Within r2SCAN+rVV10, BaSrCaF6 in Imm2, no. 44 (remark: doubtful: it includes the strain energy of another functional's geometry) is found to have a formation enthalpy of -4.25 eV atom⁻¹.
CaMgTi4O8 in Amm2, no. 38 was studied in DFT (r2SCAN), where its formation enthalpy equals -3.14 eV atom⁻¹.
CsPt2Bi2 in C2/m, no. 12 was studied in r2SCAN+rVV10, where its formation enthalpy equals -0.37 eV atom⁻¹.
AgSbS in C2/m, no. 12 was studied in hybrid DFT (HSE06), where its formation enthalpy equals -0.05 eV atom⁻¹.
Zn8S5Se2Te in P3m1, no. 156 was studied in DFT-PBEsol, where its formation enthalpy equals -0.70 eV atom⁻¹.
Within MACE-MPA-0 (machine-learned potential), Ba2Pb2TaNb3O12 in I4mm is found to have a formation enthalpy of -2.53 eV atom⁻¹.
In experiments on GeTe (R3m), the formation enthalpy is -32.64 kJ/mol (298 K). Within AM05, alpha-GeTe in R3m is found to have a formation enthalpy of -0.08 eV atom⁻¹.
HfTi2C2N in P3m1, no. 156 was studied in DFT-PBEsol, where its formation enthalpy equals -1.27 eV atom⁻¹.
Sn2GeS3 in Pnma was studied in r2SCAN+rVV10, where its formation enthalpy equals -0.43 eV atom⁻¹.
NaInOSe in Pmc21 was studied in DFT (r2SCAN), where its formation enthalpy equals -1.37 eV atom⁻¹.
Within r2SCAN+U, AgCoF4 in Cmmm is found to have a formation enthalpy of -1.83 eV atom⁻¹.
Within DFT (r2SCAN), Hf4IrAu in P4/mmm, no. 123 is found to have a formation enthalpy of -0.58 eV atom⁻¹.
Within DFT (r2SCAN), Ni4PtZn in Cmmm, no. 65 is found to have a formation enthalpy of -0.15 eV atom⁻¹.
BaPdAs in P213, no. 198 was studied in DFT (r2SCAN), where its formation enthalpy equals -1.07 eV atom⁻¹.
CoGaB in Pmma was studied in DFT (r2SCAN), where its formation enthalpy equals -0.14 eV atom⁻¹.
Ba3SrAg4Te6 in Cm, no. 8 was studied in hybrid DFT (HSE06), where its formation enthalpy equals -1.23 eV atom⁻¹.